| formula | space group | theory | remark | result |
|---|---|---|---|---|
| MgPdV2O6 | C2/m, #12 | r²SCAN+U | the magnetic order is undecided | largest atomic moment 0.39 μB; magnetisation 0.03 T; size of the spin polarisation at Fermi level 68 %; lead of parallel spins over the best other order 0.0 meV per magnetic atom |
| FeNiSi | Pnma, #62 | DFT-r2SCAN | - | largest atomic moment 2.33 μB; magnetisation 0.00 T; size of the spin polarisation at Fermi level 0.00 %; lead of parallel spins over the best other order -48 meV per magnetic atom |
| Mn4FeGa | Immm, #71 | r²SCAN+rVV10 | - | largest atomic moment 3.62 μB; magnetisation 0.69 T; size of the spin polarisation at Fermi level 48 %; lead of parallel spins over the best other order -135 meV per magnetic atom |
| Sc2Re | P-3, #147 | DFT-r2SCAN | the magnetic order is undecided | largest atomic moment 0.45 μB; magnetisation 0.12 T; size of the spin polarisation at Fermi level 8 %; lead of parallel spins over the best other order 0.0 meV per magnetic atom |
| ZrVO4 | P2/c, #13 | r²SCAN+U | - | largest atomic moment 0.77 μB; magnetisation 0.00 T; lead of parallel spins over the best other order -1.2 meV per magnetic atom |
| Ti3InO | Pm-3m | DFT-r2SCAN | the magnetic order is undecided | largest atomic moment 0.62 μB; magnetisation 0.49 T; size of the spin polarisation at Fermi level 15 %; lead of parallel spins over the best other order 4 meV per magnetic atom |
| Pb2Cu2O7 | Fd-3m, #227 | r²SCAN+U | - | largest atomic moment 0.90 μB; magnetisation 0.00 T; size of the spin polarisation at Fermi level 0.00 %; lead of parallel spins over the best other order -51 meV per magnetic atom |
| Ti4VN4 | I4/m, #87 | DFT-r2SCAN | - | largest atomic moment 1.22 μB; magnetisation 0.17 T; size of the spin polarisation at Fermi level 36 %; lead of parallel spins over the best other order 31 meV per magnetic atom |